| crystal | space group | case | functional | remark | result |
|---|---|---|---|---|---|
| Sr₂RuMnO₆ | I4/m, no. 87 | - | PBEsol+DMFT | not the ground state | largest long-lived d-shell local moment in the paramagnetic state 2.894 μB; max. instantaneous d moment 3.099 μB |
| MnCu2SiS4 | Pmn21 | - | PBEsol+DMFT | - | largest long-lived d-shell local moment in the paramagnetic state 4.791 μB; max. instantaneous d moment 4.813 μB |
| Co₆RuNi | Pmm2, no. 25 | - | PBEsol+DMFT | - | largest long-lived d-shell local moment in the paramagnetic state 0.803 μB; max. instantaneous d moment 1.636 μB; ratio of the quasiparticle effective mass to the band mass 2.064 |
| (100)-oriented Mn₃Ga₂Al₂ surface | C2/m, no. 12 | slab thickness = 8.1 Å | PBEsol+DMFT | - | largest long-lived d-shell local moment in the paramagnetic state 3.459 μB; max. instantaneous d moment 3.609 μB |
| LaRh₂Zn₃ | P6/mmm, no. 191 | - | PBEsol+DMFT | - | largest long-lived d-shell local moment in the paramagnetic state 0.040 μB; max. instantaneous d moment 1.071 μB; ratio of the quasiparticle effective mass to the band mass 1.054 |
| Pd₂Ni | I4/mmm, no. 139 | +3% [001] uniaxial strain | PBEsol+DMFT | - | largest long-lived d-shell local moment in the paramagnetic state 0.739 μB; max. instantaneous d moment 1.062 μB |
| MnRh₂Ga | I4/mmm, no. 139 | - | PBEsol+DMFT | - | largest long-lived d-shell local moment in the paramagnetic state 3.898 μB; max. instantaneous d moment 4.016 μB |
| Mn₄AlC₂As | P6̄m2, no. 187 | silicon substituting for carbon, 1-in-8 replacement | PBEsol+DMFT | - | largest long-lived d-shell local moment in the paramagnetic state 1.608 μB; max. instantaneous d moment 2.419 μB |
| Fe₅Al₃ | Im3̄m, no. 229 | +1% equibiaxial strain in (001) | PBEsol+DMFT | - | largest long-lived d-shell local moment in the paramagnetic state 2.131 μB; max. instantaneous d moment 2.482 μB |
| TiWS₂Te₂ | P6̄m2, no. 187 | - | PBEsol+DMFT | - | largest long-lived d-shell local moment in the paramagnetic state 0.161 μB; max. instantaneous d moment 1.451 μB; ratio of the quasiparticle effective mass to the band mass 1.103 |
| (110)-oriented TiCrMnAl surface | F4̄3m, no. 216 | slab thickness = 8.4 Å | PBEsol+DMFT | - | largest long-lived d-shell local moment in the paramagnetic state 3.547 μB; max. instantaneous d moment 3.785 μB |
| ZrMoSe3Te | P3m1 | - | PBEsol+DMFT | - | largest long-lived d-shell local moment in the paramagnetic state 0.075 μB; max. instantaneous d moment 1.795 μB; ratio of the quasiparticle effective mass to the band mass 1.002 |
| TiCo₄Ni | F4̄3m, no. 216 | - | PBEsol+DMFT | - | largest long-lived d-shell local moment in the paramagnetic state 0.520 μB; max. instantaneous d moment 1.617 μB; ratio of the quasiparticle effective mass to the band mass 1.931 |
| γ′-Ni₄N | - | -1.2% equibiaxial strain in (001) | PBEsol+DMFT | - | largest long-lived d-shell local moment in the paramagnetic state 0.789 μB; max. instantaneous d moment 1.068 μB |
| MoFe4 | I4/m | neutral Mo vacancy, 25-atom cell | PBEsol+DMFT | - | largest long-lived d-shell local moment in the paramagnetic state 1.688 μB; max. instantaneous d moment 2.331 μB |
| Fe₄Ir | I4/m, no. 87 | - | PBEsol+DMFT | - | largest long-lived d-shell local moment in the paramagnetic state 1.974 μB; max. instantaneous d moment 2.446 μB |
| RhPdNiAl | F4̄3m, no. 216 | - | PBEsol+DMFT | - | largest long-lived d-shell local moment in the paramagnetic state 0.718 μB; max. instantaneous d moment 1.131 μB |
| ScAuPd₄ | F4̄3m, no. 216 | - | PBEsol+DMFT | - | largest long-lived d-shell local moment in the paramagnetic state 0.039 μB; max. instantaneous d moment 0.694 μB; ratio of the quasiparticle effective mass to the band mass 1.054 |
| FeCo₃Si₂ | C2/m, no. 12 | pressure: 7.5 GPa | PBEsol+DMFT | - | largest long-lived d-shell local moment in the paramagnetic state 2.119 μB; max. instantaneous d moment 2.435 μB |
| CrP2Se6 | R3 | - | PBEsol+DMFT | - | largest long-lived d-shell local moment in the paramagnetic state 2.935 μB; max. instantaneous d moment 3.243 μB |
| Ba₂TiO₄ | P2₁/c, no. 14 | - | PBEsol+DMFT | - | largest long-lived d-shell local moment in the paramagnetic state 0.000 μB; max. instantaneous d moment 1.247 μB |
| 3R-NbSe₂ | - | - | PBEsol+DMFT | - | largest long-lived d-shell local moment in the paramagnetic state 0.278 μB; max. instantaneous d moment 1.714 μB; ratio of the quasiparticle effective mass to the band mass 1.197 |
| V₂MoCrN₄ | P6̄m2, no. 187 | - | PBEsol+DMFT | - | largest long-lived d-shell local moment in the paramagnetic state 0.317 μB; max. instantaneous d moment 1.915 μB; ratio of the quasiparticle effective mass to the band mass 1.355 |
| Ni₃Au₂Ga₂ | C2/m, no. 12 | lattice fixed to that of Pd₃Au₂Ga₂ | PBEsol+DMFT | - | largest long-lived d-shell local moment in the paramagnetic state 0.135 μB; max. instantaneous d moment 1.009 μB; ratio of the quasiparticle effective mass to the band mass 1.434 |